Simulation summary

Crystal & Space group & Case & Theory & Third-order force as a percentage of the second-order force for classical thermal displacements & Four-phonon scattering as a percentage of all scattering of heat-carrying phonons & Wave-like tunneling share of κ_L in percent \\
\hline
SrHfN2 & P4/nmm & T/K = 300 & r2SCAN meta-GGA & 13 & 16 & 3 \\
FeTiTe & F-43m & T/K = 600 & r2SCAN meta-GGA & 18 & 6 & 1 \\